Calculated properties

formula & space group & method & result \\
\hline
Hg$_{2}$PCl$_{2}$ & C2/m & r²SCAN & unit cell volume (Z = 4) 481.2 Å³ \\
BiSb$_{3}$SeTe$_{5}$ & Cm & PBE+D3(BJ) & unit cell volume 621.7 Å³; number of formula units Z 2 \\
face-centered cubic Re & - & PET-MAD-S 1.6 (machine-learned potential) & unit cell volume 58.95 Å³; number of atoms in the cell 4 \\
L12 Ni3Pd & Pm-3m & HSE & unit cell volume (4 atoms) 51.01 Å³ \\